According to DFT (r2SCAN), the 189Os Mössbauer spectrum of Ba4ZrOs3O12 (R-3m) has an average Mössbauer isomer shift with respect to the iridium-189 source of 0.80 mm/s.